| Formula | Space group | Method | DOS within ~0.4 eV of EF [states/eV per atom] |
|---|---|---|---|
| Ir3CuZn4 | Cmcm, no. 63 | SCAN+rVV10 | 0.435 |